Computed values

1. tetragonal CdS2Zn (space group I-42d): Stillinger-Weber (force field) conventional cell volume (16 atoms) 355.4 Å³
2. Pb2AsI (space group Amm2): DFT-LDA conventional cell volume (8 atoms) 243.9 Å³